With HSE06, we obtain for the (111) surface of TiBO3 (C2/c) (ending in O over TiBO, from the bulk band edges) a surface ionisation energy of 5.5 eV.
With r2SCAN+rVV10, we obtain for Ba5Bi2Sb (Pbam) a formation energy from the elements of -1.2 eV atom⁻¹.
With HSE06 + spin-orbit coupling, we obtain for n-type conduction in rock-salt lanthanum monoarsenide a Seebeck coefficient at 900 K and a carrier concentration of 1e+18 cm⁻³ of -46 μV/K, a Seebeck coefficient at 900 K and a carrier concentration of 1e+19 cm⁻³ of -52 μV/K, a Seebeck coefficient at 900 K and a carrier concentration of 1e+20 cm⁻³ of -90 μV/K and a Seebeck coefficient at 900 K and a carrier concentration of 1e+21 cm⁻³ of -56 μV/K.
With r2SCAN, we obtain for CaHgO₂ (P6₃/mmc, no. 194) a unit cell dimension a of 3.575 Å, a lattice parameter c of 12.47 Å and a density of 6.564 g cm⁻³.
With r2SCAN+rVV10, we obtain for KHg(CN)₂I (Cmcm, no. 63) an rms vibrational amplitude of C in the a direction at 298 K of 0.193 Å, a C rms displacement from equilibrium along b, ⟨u_b²⟩^(1/2), at 298 K of 0.171 Å, a C c-axis RMS displacement at 298 K of 0.166 Å, an rms vibrational amplitude of N in the a direction at 298 K of 0.230 Å, a N rms displacement from equilibrium along b, ⟨u_b²⟩^(1/2), at 298 K of 0.176 Å and a N c-axis RMS displacement at 298 K of 0.215 Å.
Calculations on KNiAu₃(CN)₆ (P312, no. 149) with r2SCAN yield an onset of opposite-spin states below the top of the valence band of 0.15 eV and an opposite-spin CBM relative to the overall CBM of 0.04 eV.
With r2SCAN, we obtain for BaCo₂P₂ (I4/mmm, no. 139) an unscreened Drude plasma energy of 4.28 eV, a lowest bare plasma energy over all polarisations of 2.57 eV, a lowest bulk plasmon energy of 12.94 eV, a solar absorptivity of the opaque material of 52 %, a T_lum (film thickness 10 nm) of 42 % and a width of the photon-energy range with hyperbolic dispersion of 0.00 eV.
Calculations on MnFe(BO₃)₂ (P1̄, no. 2) with r2SCAN+U yield a volume of 9 A^3/atom.
With HSE06, we obtain for stannite-type Cu₂CdSiTe₄ a calculated min. direct gap of 1.28 eV.
Calculations on Zr₄TiGa₃ (Pmm2, no. 25) with r2SCAN yield a N_4d(E_F) of Zr in states/(eV·Zr atom) of 1.07, a N_3d(E_F) of Ti in states/(eV·Ti atom) of 1.02, a N_4s(E_F) of Ga in states/(eV·Ga atom) of 0.008 and a N_4p(E_F) of Ga in states/(eV·Ga atom) of 0.23.
With r2SCAN+U, we obtain for CrZr₂O₆ (P1̄, no. 2) a calculated band-gap energy of 0.3 eV.
Calculations on substitutional Cl on the O site (Cl_O) in zirconium(IV) oxide (Pca2₁, no. 29) (4a position with (x, y, z) = (0.13, 0.43, 0.36)) with r2SCAN with HSE06 band edges (remark: further charges may be stable) yield an E(+/0) - E_VBM of 4.75 eV and a donor ionization energy (+/0) of 0.75 eV.